K2NbVO6 (Amm2) was studied in r²SCAN, static, by perturbation theory, where its powder-averaged static d equals 15.27 pm/V and its largest static d for like polarisations equals 23.56 pm/V.
Bi4Ti3O12 (R3, No. 146) was studied in r²SCAN, static, by perturbation theory, where its powder-averaged static d equals 7.50 pm/V and its largest static d for like polarisations equals 11.54 pm/V.